Task: estimate the r2SCAN+rVV10 result for Hg4SeS3 (No. 31).
Answer: mean phonon frequency 135 cm-1, Debye temperature of the mean phonon frequency 259 K, widest phonon gap 43 cm-1, zero point energy 25.1 meV/atom and isochoric specific heat at 298 K 0.194 J/(g K)